- cubic Ac1 O6 Pu1 Rb2 (Fm-3m, No. 225): r²SCAN conventional cell volume (40 atoms) 717.2 Å³, volume per atom 17.93 Å³
- cubic Al1 Fe2 Ge1 (Fm-3m, No. 225): r²SCAN conventional cell volume 183.3 Å³, number of atoms in the cell 16, volume per atom 11.46 Å³
- rhombohedral Cl1 O3 Rb1 (R3m, No. 160): vdW-DF2 conventional cell volume (hexagonal axes) 273.2 Å³, number of atoms in the cell 15
- orthorhombic Cd4 Sn1 Te5 (Imm2, No. 44): BEEF-vdW conventional cell volume 787.5 Å³, number of atoms in the cell 20
- monoclinic Li1 O8 (C2, No. 5): PET-OMAD-S (machine-learned potential) conventional cell volume 193.1 Å³, number of formula units Z 2
- orthorhombic O3 Pb1 Ti1 (Amm2, No. 38): r²SCAN conventional cell volume 125.8 Å³, number of atoms in the cell 10
- tetragonal Ca2 O1 Sc2 Si2 (I4/mmm, No. 139): GGA-PBEsol conventional cell volume (Z = 2) 279.3 Å³, volume per atom 19.95 Å³
- trigonal As1 Au2 Mg2 Sb1 (P3m1, No. 156): MACE-MPA-0 (machine-learned potential) conventional cell volume 130.4 Å³, number of atoms in the cell 6
- tetragonal Mn4 Nb1 Si2 (P4₂/mnm, No. 136): r²SCAN conventional cell volume (14 atoms) 187.6 Å³
- NaNiTl2F6 (I4/mmm): GGA-PBEsol conventional cell volume (20 atoms) 290.9 Å³
- tetragonal Ge4 S1 Se3 (P4/mmm, No. 123): DFT-LDA conventional cell volume 162.7 Å³, number of formula units Z 1
- orthorhombic F6 Pb2 Sn1 (Aem2, No. 39): r²SCAN conventional cell volume 614.2 Å³, number of formula units Z 4, volume per atom 17.06 Å³
- IrPd7 (Fm-3m): GFN1-xTB (tight binding) conventional cell volume 499.8 Å³, number of formula units Z 4
- orthorhombic S1 Sb2 Sc3 (Immm, No. 71): SOGGA11 conventional cell volume 280.6 Å³, number of atoms in the cell 12
- Cs3Te22 (I4/m): r2SCAN+rVV10 conventional cell volume 1870 Å³, number of atoms in the cell 50, volume per atom 37.39 Å³
- orthorhombic As2 P1 Y3 (Immm, No. 71): GGA-PBEsol conventional cell volume 278.0 Å³, number of formula units Z 2
- tetragonal Nb3 Pd1 Rh2 (P4/mmm, No. 123): r²SCAN conventional cell volume 94.74 Å³, number of atoms in the cell 6
- Si3Ge4 (R-3m): PET-OMAD-S (machine-learned potential) conventional cell volume (hexagonal axes, 42 atoms) 900.0 Å³
- TlMnSbS3 (P21/m): r2SCAN+rVV10 conventional cell volume 317.6 Å³, number of atoms in the cell 12, volume per atom 26.47 Å³
- CdSnAs2 (P-4m2): GGA-PBEsol conventional cell volume 112.1 Å³, number of atoms in the cell 4, volume per atom 28.03 Å³
- orthorhombic Ga2 O3 (Cmc2₁, No. 36): r²SCAN conventional cell volume 286.4 Å³, number of formula units Z 4
- KTlPuBr6 (P-31c): r2SCAN+U conventional cell volume 720.7 Å³, number of atoms in the cell 18, volume per atom 40.04 Å³
- rhombohedral Ag1 Cs2 F6 Sb1 (R3m, No. 160): r2SCAN+rVV10 conventional cell volume (hexagonal axes) 581.1 Å³, number of formula units Z 3
- Cs2CoS2F (P-3m1): SOGGA11 conventional cell volume 149.6 Å³, number of atoms in the cell 6, volume per atom 24.93 Å³